Simulation summary

compound  space group  case  theory  result
ScZrN2  R-3m  -  r2SCAN  energy above the convex hull 11 meV atom⁻¹; cohesive energy per atom 6.92 eV atom⁻¹; total DOS at the Fermi energy 0.24 per eV per atom; γ_band 2.28 mJ/(mol K²); ρ_calc 5.82 g/cm^3
Tl6TeO6  R-3  -  r2SCAN  vibrational entropy at 50 K 124 J/(mol K); vibrational entropy at 100 K 238 J/(mol K); vibrational entropy at 200 K 393 J/(mol K); vibrational entropy at 298 K 500 J/(mol K); vibrational entropy at 600 K 711 J/(mol K); vibrational entropy at 1000 K 874 J/(mol K)
SrGa4Al2  Immm  -  r2SCAN  energy above the convex hull 78 meV atom⁻¹; cohesive energy per atom 3.17 eV atom⁻¹; total DOS at the Fermi energy 0.29 per eV per atom; γ_band 4.83 mJ/(mol K²); ρ_calc 4.81 g/cm^3
ZrWCoSi2  I-4m2  (110) biaxial strain, ε = -1.5%  PBEsol+DMFT  γ_el 21.355 mJ/(mol K²)